Computed values

C10H12Cl2CuO6 (C2/c); r²SCAN+rVV10; stiffness matrix element C46 0.5 GPa
MoI3 (P63/mcm); r²SCAN+U+rVV10; maximum phonon frequency 212 1/cm; centroid of the phonon DOS 105 1/cm; Debye temperature θD from the average phonon frequency 202 K; max. phononic bandgap width 23 1/cm; zero-point energy 19.6 meV atom⁻¹; isochoric specific heat capacity (298 K) 0.204 J/g·K
monoclinic Cl₃CrCs (C2/c); r²SCAN+U+rVV10; stiffness matrix element C11 35.8 GPa; stiffness matrix element C12 13.5 GPa; stiffness matrix element C13 8.1 GPa; stiffness matrix element C22 37.5 GPa; stiffness matrix element C23 7.9 GPa; stiffness matrix element C33 43.4 GPa
MgY3O (Pm-3m); r²SCAN; lattice parameter along the a axis 4.835 angstrom; calculated density 4.511 g/cm^3; mean NN distance 2.618 angstrom; average nearest-neighbor distance around Y (CN = 2) 2.417 angstrom
monoclinic Hg₂MgMn₂Te₅ (Cm), FM; r²SCAN; E_f -0.51 eV atom⁻¹
tetragonal Ag₂BeSe₄Si (I4̄), Si_Be center, in the growth regime where the defect forms most readily; r²SCAN with HSE06 band edges; formation energy for EF in the middle of the band gap 1.83 eV
PbBi2CdO6 (R3); r²SCAN; F_vib(50 K) 47 meV atom⁻¹; F_vib(100 K) 43 meV atom⁻¹; F_vib(200 K) 28 meV atom⁻¹; F_vib(600 K) -111 meV atom⁻¹; F_vib(1000 K) -321 meV atom⁻¹
rhombohedral Bi₃In₃Se₈ (R3̄m); r²SCAN+rVV10; shear modulus G 8.8 GPa; Young modulus 24.9 GPa; Poisson's ratio (μ) 0.42; calculated density 6.35 g/cm^3; bulk modulus under hydrostatic loading 51.1 GPa; universal anisotropy index (5G_V/GR + KV/KR − 6) 0.47
cubic Laves phase Pd₂Sr; r²SCAN; superconducting critical temperature Tc at μ* = 0.10 0.00 K; superconducting critical temperature Tc at μ* = 0.16 0.00 K
trigonal AsI₂Sc₂ (P3̄m1); r²SCAN+rVV10; volume 27.7 Å^3/atom
orthorhombic Ba₂Bi₂Ca (Cmc2₁), Te_Bi center, 4a site at (0, 0.18, 0.74); HSE; donor level (+1/0) above Ev 1.34 eV; donor level (+1/0) below Ec 0.02 eV
rhombohedral N₂ScY (R3̄m); HSE; volume 12.9 Å^3/atom
rhombohedral BiFrO₈Se₂ (R3̄); r²SCAN; electron band mass 0.68 m₀
RhIrBr6 (C2); r²SCAN+rVV10 shifted to the HSE06 gap; theoretical offset of the absorption onset above the band gap 0.14 eV; threshold energy for direct absorption of 10 per micrometer 2.66 eV; optical absorption coefficient for vertical transitions at a wavelength of 589 nm 0.00 per μm; η_max of an ideal 0.5 μm thick solar cell (direct transitions only) 12.4 %
Sm2Te2S (Cmcm); r²SCAN+rVV10; electron band mass 0.46 m₀
cubic PPd₆Y₂ (Fm3̄m); r²SCAN; reflection dip wavelength λ_dip 660 nm; minimum reflectance of the dip 31 %
Zr12PtC8Bi8 (R-3m), (0001) surface; r²SCAN; specific surface energy 0.37 J/m^2
rhombohedral Al₂HgLi₈ (R3̄m); r²SCAN; theoretical Eg (with SOC) 0.00 eV
trigonal ordered Ta₀.₂₅Nb₀.₇₅S₁.₂₅Te₀.₇₅ (P3m1); r²SCAN+D3(BJ); E_f -0.96 eV atom⁻¹
tetragonal B₂CSe (I4̄2d); MACE-MPA-0 (machine-learned potential); lowest q = 0 optical phonon frequency ν_opt (minus sign if imaginary) 204.2 1/cm
rhombohedral O₆PoTl₆ (R3̄); r²SCAN+SOC; VB spin splitting 0.00 meV; valence-band spin-splitting constant 0.00 eV Å; conduction-band spin splitting Δc 0.00 meV; spin-splitting parameter α of the conduction band 0.00 eV Å
rhombohedral BiCe₃Rb₄Te₈ (R3̄m); r²SCAN+rVV10; energy above the hull (EAH) 6 meV atom⁻¹; cohesive energy (E_coh) 3.86 eV atom⁻¹; calculated density 5.24 g/cm^3; heat of formation with spin-orbit effects included -1.402 eV atom⁻¹
tetragonal Ag₂O₄SiZn (I4̄); r²SCAN shifted to the HSE06 gap; theoretical offset of the absorption onset above the band gap 0.50 eV; threshold energy for direct absorption of 10 per micrometer 4.80 eV; optical absorption coefficient for vertical transitions at a wavelength of 589 nm 0.00 per μm; η_max of an ideal 0.5 μm thick solar cell (direct transitions only) 8.4 %
cubic CoFeGaRu (F4̄3m); optPBE-vdW; E_f -0.14 eV atom⁻¹
orthorhombic O₃SiZn (Ibam), Co_Si center, 1-in-8 replacement; r²SCAN; net μ_spin per cell 5.001 μ_B; maximum local spin moment 3.193 μ_B
tetragonal IrLa₅S₄ (I4/mmm), 193Ir Mössbauer spectrum; r²SCAN+rVV10; Ir Mössbauer isomer shift with respect to iridium metal 3.58 mm/s
monoclinic Co₆FeZr₂ (C2/m); r²SCAN; net magnetization 1.06 T; spin polarization at EF -45 %
tetragonal Ga₅LaRh (P4/mmm); r²SCAN; Fermi-level density of states 0.30 per eV per atom
monoclinic CuScSe₃Sr (P2₁/m), La_Sr center; DD-RSH-CAM; donor level (+1/0) above Ev 1.76 eV; donor level (+1/0) below Ec 0.03 eV
tetragonal ordered BaHf₀.₅Ti₀.₅O₃ (P4mm), 600 K; r²SCAN; a-axis lattice thermal conductivity of a single 100 nm grain 2.9 W/(m K); b-axis lattice thermal conductivity of a single 100 nm grain 2.9 W/(m K); lattice thermal conductivity along the c axis within a single 100 nm grain 2.8 W/(m K)
orthorhombic BeCoHf (Pnma); r²SCAN, harmonic; highest r2SCAN phonon frequency 552 1/cm; r2SCAN minimum phonon frequency ω_min over cell-doubling modes (< 0 if imaginary) 55 1/cm; ratio of the frequencies just above and just below the lowest phonon gap in r2SCAN (1 for a gapless spectrum) 1.77; volumetric lattice heat capacity CV/V at 298 K from r2SCAN harmonic phonons 2.712 MJ/(m³·K)
rhombohedral GaInO₆Zn₃ (R3m), holes; r²SCAN+SOC; thermopower at 300 K for a doping level of 1e+18 cm⁻³ 624 uV/K; thermopower at 300 K for a doping level of 1e+19 cm⁻³ 427 uV/K; thermopower at 300 K for a doping level of 1e+20 cm⁻³ 235 uV/K; thermopower at 300 K for a doping level of 1e+21 cm⁻³ 61 uV/K